Task: estimate the r²SCAN+rVV10 result for hexagonal K2HgSn (space group P6_3/mmc).
Answer: cell volume V (8 atoms) 275.6 Å³ and volume per atom 34.45 Å³